- orthorhombic perovskite-structured SrSnO3 (001)/Au (111) interface: r2SCAN+rVV10 with HSE06 band edges electron barrier 0.692 eV